Computed values

CdZnSeTe (R3m); PET-OMat-S+D3(BJ) (machine-learned potential); unit-cell volume (hexagonal axes) 341.7 Å³; number of formula units Z 3